Calculated properties

At the DFT (PBEsol) level, MnGa2PO8 in Cmmm, no. 65 shows a unit cell volume of 219.1 Å³, a number of formula units Z of 2 and a volume per atom of 9.130 Å³.